When Sc3HfIr2 (No. 26) is calculated with DFT (r2SCAN), the principal EFG component V_zz at the Hf site is -4.56 ×10²¹ V/m², the Hf quadrupolar coupling constant C_Q (absolute value) is 372 MHz and the highest pure quadrupole resonance frequency of hafnium is 79.1 MHz.
We ran DFT (r2SCAN) on HfPd (No. 63) and found that its principal EFG component V_zz at the Hf site is 4.01 ×10²¹ V/m², its electric field gradient asymmetry η at the hafnium nucleus is 0.55, its Hf quadrupolar coupling constant C_Q (absolute value) is 327 MHz, its highest pure quadrupole resonance frequency of hafnium is 67.8 MHz, its principal EFG component V_zz at the Pd site is 10.5 ×10²¹ V/m² and its electric field gradient asymmetry η at the palladium nucleus is 0.28.
When Na4La3AcSe8 (No. 166) is calculated with r2SCAN+rVV10, the principal EFG component V_zz at the La site is 3.29 ×10²¹ V/m², the electric field gradient asymmetry η at the lanthanum nucleus is 0.27, the La quadrupolar coupling constant C_Q (absolute value) is 16.4 MHz, the highest pure quadrupole resonance frequency of lanthanum is 3.49 MHz, the principal EFG component V_zz at the Ac site is 9.17 ×10²¹ V/m² and the electric field gradient asymmetry η at the actinium nucleus is 0.00.
We ran r2SCAN+rVV10 on Rb2Cu2ThSe4 (C2/m) and found that its principal EFG component V_zz at the Rb site is -2.73 ×10²¹ V/m², its electric field gradient asymmetry η at the rubidium nucleus is 0.13, its Rb quadrupolar coupling constant C_Q (absolute value) is 8.82 MHz, its highest pure quadrupole resonance frequency of rubidium is 4.42 MHz, its principal EFG component V_zz at the Cu site is 1.42 ×10²¹ V/m² and its electric field gradient asymmetry η at the copper nucleus is 0.69.
We ran DFT (r2SCAN) on VMnSi4 (C2/m) and found that its principal EFG component V_zz at the V site is -4.56 ×10²¹ V/m², its electric field gradient asymmetry η at the vanadium nucleus is 0.30, its V quadrupolar coupling constant C_Q (absolute value) is 5.73 MHz, its highest pure quadrupole resonance frequency of vanadium is 1.22 MHz, its principal EFG component V_zz at the Mn site is -1.62 ×10²¹ V/m² and its electric field gradient asymmetry η at the manganese nucleus is 0.67.
We ran DFT (r2SCAN) on Sr2Au3Ga5 (No. 72) and found that its principal EFG component V_zz at the Sr site is 2.65 ×10²¹ V/m², its electric field gradient asymmetry η at the strontium nucleus is 0.25, its Sr quadrupolar coupling constant C_Q (absolute value) is 19.6 MHz and its highest pure quadrupole resonance frequency of strontium is 3.25 MHz.
We ran r2SCAN+rVV10 on C4H16Cl2N8NiS4 (No. 79) and found that its principal EFG component V_zz at the Ni site is 4.11 ×10²¹ V/m², its electric field gradient asymmetry η at the nickel nucleus is 0.00, its Ni quadrupolar coupling constant C_Q (absolute value) is 16.1 MHz, its highest pure quadrupole resonance frequency of nickel is 8.04 MHz, its principal EFG component V_zz at the C site is 2.98 ×10²¹ V/m² and its electric field gradient asymmetry η at the carbon nucleus is 0.28.
When Ta3W2Mo (No. 123) is calculated with DFT (r2SCAN), the principal EFG component V_zz at the W site is 0.42 ×10²¹ V/m², the electric field gradient asymmetry η at the tungsten nucleus is 0.00, the principal EFG component V_zz at the Mo site is -0.51 ×10²¹ V/m², the electric field gradient asymmetry η at the molybdenum nucleus is 0.00, the Mo quadrupolar coupling constant C_Q (absolute value) is 0.273 MHz and the highest pure quadrupole resonance frequency of molybdenum is 0.082 MHz.